Q: What does r²SCAN give for Fe2CrCSn in P4/mmm, tetragonal (-1.5% uniaxial strain along [001])?
A: The lowest optical phonon frequency at Γ (imaginary shown as negative) is 158.5 cm^-1.

Task: estimate the HSE06 result for WInO4 in Cmmm, orthorhombic (+2% biaxial strain in the (001) plane).
Answer: lowest optical phonon frequency at Γ (imaginary shown as negative) 104.7 cm^-1

Task: estimate the HSE06 result for LiSc2TaO6 in R3, rhombohedral (+2.25% biaxial strain in the (0001) plane, other dimensions held).
Answer: lowest optical phonon frequency at Γ (imaginary shown as negative) 146.3 cm^-1

Q: What does r²SCAN give for ReB2 (rhenium diboride) in R-3m, rhombohedral?
A: The lowest optical phonon frequency at Γ (imaginary shown as negative) is 91.74 cm^-1.

Task: estimate the PBEsol result for Zn2Hg4Se5Te in P3m1, trigonal.
Answer: lowest optical phonon frequency at Γ (imaginary shown as negative) 17.11 cm^-1

Q: What does PET-OMat-S (machine-learned potential) give for Cu2PS4 in I-42m, tetragonal?
A: The lowest optical phonon frequency at Γ (imaginary shown as negative) is 90.81 cm^-1.

Task: estimate the PET-MAD-S 1.6 (machine-learned potential) result for Ru4AuGa5 in P4/mmm, tetragonal.
Answer: lowest optical phonon frequency at Γ (imaginary shown as negative) 40.80 cm^-1

Q: What does PBEsol give for TiAlH6 in R-3, rhombohedral (on the lattice of CrAlH6)?
A: The lowest optical phonon frequency at Γ (imaginary shown as negative) is -357.2 cm^-1.